[DFT (r2SCAN)] MgVO₃ (R3c, No. 161): volume of the conventional unit cell (hexagonal axes, 60 atoms) = 588.0 Å³
[DFT (r2SCAN)] Sr2CrN3 (P-1): unit-cell volume (12 atoms) = 186.6 Å³